Computed values

r2SCAN gives 6H-SiC (0001) covered by PdSb a specific interface energy γi of 1.52 J/m^2.

r2SCAN gives GaAs (110) covered by TiAl3 a specific interface energy γi of 0.99 J/m^2.